First-principles data

With r2SCAN with HSE06 band edges, we obtain for U vacancy in Li4UO5 in I4/m an unpaired electron count at charge +1 of 1, an unpaired electron count at charge 0 of 0.00, an unpaired electron count at charge -1 of 1, an unpaired electron count at charge -2 of 0.00 and an unpaired electron count at charge -3 of 1.
Calculations on a missing oxygen atom in orthorhombic CaBaO2 in Pnma (site 4c at 0.16 0.25 0.75) with r2SCAN with HSE06 band edges (remark: further charges may be stable) yield an unpaired electron count at charge +2 of 0.00, an unpaired electron count at charge +1 of 1 and an unpaired electron count at charge 0 of 0.00.
Calculations on chlorine on the oxygen site in monoclinic Rb2Bi2Se3O9F2 in Cm (site 4b at 0.31 0.22 0.04) with r2SCAN with HSE06 band edges (remark: further charges may be stable) yield an unpaired electron count at charge +1 of 0.00, an unpaired electron count at charge 0 of 1 and an unpaired electron count at charge -1 of 0.00.
With r2SCAN with HSE06 band edges, we obtain for phosphorus on the chromium site in scheelite-type strontium chromate(VI) (remark: further charges may be stable) an unpaired electron count at charge 0 of 1 and an unpaired electron count at charge -1 of 0.00.
Calculations on a missing yttrium atom in tetragonal yttrium oxytelluride in I4/mmm with r2SCAN with HSE06 band edges (remark: further charges may be stable) yield an unpaired electron count at charge -2 of 1 and an unpaired electron count at charge -3 of 0.00.
Calculations on carbon on the hafnium site in ferroelectric orthorhombic hafnium(IV) oxide with r2SCAN with HSE06 band edges (remark: further charges may be stable) yield an unpaired electron count at charge +4 of 0.00, an unpaired electron count at charge +3 of 1, an unpaired electron count at charge +1 of 1, an unpaired electron count at charge 0 of 0.00, an unpaired electron count at charge -2 of 0.00 and an unpaired electron count at charge -3 of 1.
With r2SCAN with HSE06 band edges, we obtain for a missing arsenic atom in anti-bixbyite trimagnesium diarsenide (site 8a at 0 0 0) an unpaired electron count at charge +3 of 0.00, an unpaired electron count at charge +2 of 1, an unpaired electron count at charge +1 of 0.00 and an unpaired electron count at charge 0 of 1.
With r2SCAN with HSE06 band edges, we obtain for interstitial O in β-TaON in P21/c an unpaired electron count at charge +4 of 0.00, an unpaired electron count at charge +3 of 1, an unpaired electron count at charge +2 of 0.00, an unpaired electron count at charge +1 of 1, an unpaired electron count at charge 0 of 0.00 and an unpaired electron count at charge -2 of 0.00.
With r2SCAN with HSE06 band edges, we obtain for N on O's site in Zn2SnO4 in Cmmm (site 4g at 0.25 0 0) (remark: further charges may be stable) an unpaired electron count at charge 0 of 1 and an unpaired electron count at charge -1 of 0.00.
Calculations on germanium on the phosphorus site in α-cadmium diphosphide (site 4a at 0.12 0.44 0.35) with r2SCAN with HSE06 band edges yield an unpaired electron count at charge +1 of 0.00, an unpaired electron count at charge 0 of 1 and an unpaired electron count at charge -1 of 0.00.
Calculations on a missing oxygen atom in CaFe2O4-type magnesium aluminium oxide (site 4c at 0.09 0.25 0.57) with r2SCAN with HSE06 band edges (remark: further charges may be stable) yield an unpaired electron count at charge +2 of 0.00, an unpaired electron count at charge +1 of 1 and an unpaired electron count at charge 0 of 0.00.
Calculations on rhenium on the indium site in zinc blende indium monoarsenide with r2SCAN+rVV10 with HSE06 band edges yield an unpaired electron count at charge +2 of 2, an unpaired electron count at charge +1 of 1 and an unpaired electron count at charge 0 of 0.00.
Calculations on a missing strontium atom in brownmillerite GaScSr2O5 with r2SCAN with HSE06 band edges (remark: further charges may be stable) yield an unpaired electron count at charge +2 of 0.00, an unpaired electron count at charge 0 of 0.00, an unpaired electron count at charge -1 of 1 and an unpaired electron count at charge -2 of 0.00.
Calculations on aluminum on the silicon site in chalcopyrite beryllium silicon nitride with r2SCAN with HSE06 band edges (remark: further charges may be stable) yield an unpaired electron count at charge 0 of 1 and an unpaired electron count at charge -1 of 0.00.
With r2SCAN with HSE06 band edges, we obtain for nitrogen on the oxygen site in orthorhombic Mg2BO3F in Pnma (site 4c at 0.24 0.25 0.0) an unpaired electron count at charge 0 of 1 and an unpaired electron count at charge -1 of 0.00.
With r2SCAN+rVV10 with HSE06 band edges, we obtain for a missing indium atom in orthorhombic lithium selenoindate in Pna21 (remark: further charges may be stable) an unpaired electron count at charge +3 of 0.00, an unpaired electron count at charge +2 of 1, an unpaired electron count at charge +1 of 0.00, an unpaired electron count at charge -1 of 0.00, an unpaired electron count at charge -2 of 1 and an unpaired electron count at charge -3 of 0.00.
Calculations on boron on the silicon site in orthorhombic disilicon dinitride oxide in Cmc21 with r2SCAN with HSE06 band edges (remark: further charges may be stable) yield an unpaired electron count at charge 0 of 1 and an unpaired electron count at charge -1 of 0.00.
Calculations on a missing boron atom in rhombohedral barium zirconium borate in R-3 with r2SCAN with HSE06 band edges yield an unpaired electron count at charge +2 of 1, an unpaired electron count at charge +1 of 0.00, an unpaired electron count at charge 0 of 1, an unpaired electron count at charge -1 of 0.00 and an unpaired electron count at charge -3 of 0.00.
Calculations on a barium-on-hafnium antisite defect in tetragonal HfBa2O4 in I4/mmm with r2SCAN with HSE06 band edges (remark: further charges may be stable) yield an unpaired electron count at charge 0 of 0.00, an unpaired electron count at charge -1 of 1 and an unpaired electron count at charge -2 of 0.00.
With r2SCAN with HSE06 band edges, we obtain for cobalt on the magnesium site in monoclinic TaMgLaSrO6 in Pc (remark: further charges may be stable) an unpaired electron count at charge +3 of 2, an unpaired electron count at charge +2 of 1, an unpaired electron count at charge +1 of 0.00, an unpaired electron count at charge 0 of 3 and an unpaired electron count at charge -1 of 2.
With r2SCAN with HSE06 band edges, we obtain for interstitial barium in orthorhombic barium digermanate in Cmce an unpaired electron count at charge +2 of 0.00, an unpaired electron count at charge +1 of 1 and an unpaired electron count at charge 0 of 0.00.
Calculations on phosphorus on the silicon site in sanbornite (barium disilicate) with r2SCAN with HSE06 band edges yield an unpaired electron count at charge +1 of 0.00, an unpaired electron count at charge 0 of 1 and an unpaired electron count at charge -1 of 0.00.
With r2SCAN with HSE06 band edges, we obtain for interstitial Li in LiMg2RuH7 in P63/mmc an unpaired electron count at charge +1 of 0.00 and an unpaired electron count at charge 0 of 1.
With r2SCAN with HSE06 band edges, we obtain for a missing indium atom in rhombohedral MoIn6O12 in R-3 (remark: further charges may be stable) an unpaired electron count at charge +2 of 1 and an unpaired electron count at charge -3 of 0.00.